| formula | space group | theory | result |
|---|---|---|---|
| cubic perovskite MgSnO₃ | - | optB88-vdW | cell volume (5 atoms) 65.60 Å³; volume per atom 13.12 Å³ |
| ordered HgS₀.₅Se₀.₅ | Pmn2₁ | Stillinger-Weber (force field) | unit cell volume (8 atoms) 212.6 Å³; volume per atom 26.57 Å³ |
| cubic WC | - | HSE06 hybrid DFT | cell volume 81.91 Å³; number of formula units Z 4 |
| CdRhPdZn | F-43m | GGA-PBEsol | unit cell volume 237.3 Å³; number of formula units Z 4; volume per atom 14.83 Å³ |
| Ti₄AlC₂S | P-6m2 | HSE12s | volume of the unit cell 103.3 Å³; number of atoms in the cell 8 |
| BaY₄Ca | P4/mmm | GGA-PBEsol | unit cell volume 211.2 Å³; number of formula units Z 1; volume per atom 35.20 Å³ |
| LiAg2Ge | Fm-3m | r2SCAN meta-GGA | conventional cell volume 257.4 Å³; number of formula units Z 4 |
| Cs2CoI5 | I4mm | r²SCAN+U+rVV10 | unit cell volume (16 atoms) 718.1 Å³ |
| BaReF6 | R-3 | SevenNet-l3i5 (machine-learned potential) | unit cell volume (hexagonal axes) 572.2 Å³; number of atoms in the cell 24 |
| delafossite YCuO2 | R-3m | PET-OMAD-S (machine-learned potential) | unit cell volume (hexagonal axes) 180.6 Å³; number of atoms in the cell 12 |
| SnGe2Si21 | Cmm2 | GGA-PBE | unit cell volume (48 atoms) 1075 Å³ |
| SrZn₂O₃ | Immm | rigid-ion Morse (force field) | unit cell volume 144.9 Å³; number of formula units Z 2; volume per atom 12.08 Å³ |